Simulation summary

Sn3STe2 in P-3m1 | DFT-PBEsol | volume of the unit cell 170.2 Å³ | number of formula units Z 1
Zr5Se4 in I4/m | MACE-MPA-0 (machine-learned potential) | volume of the unit cell (18 atoms) 402.3 Å³
RhCo3Pt in R3m | MACE-MPA-0 (machine-learned potential) | volume of the unit cell (hexagonal axes) 194.1 Å³ | number of formula units Z 3
C14H6Ag2N2NiO10 in P-1 | r²SCAN+rVV10 | volume of the unit cell 365.1 Å³ | number of atoms in the cell 35
Th2Sb in I4/mmm | DFT-r2SCAN | volume of the unit cell (Z = 4) 368.9 Å³
U4Co3Ni in P-4m2 | DFT-r2SCAN | volume of the unit cell 119.7 Å³ | number of atoms in the cell 8
PbSnOF2 in Pmmn | DFT-PBEsol | volume of the unit cell 354.1 Å³ | number of atoms in the cell 20
tin(IV) oxide in P42/nmc | SevenNet-0 (machine-learned potential) | volume of the unit cell 72.02 Å³ | number of formula units Z 2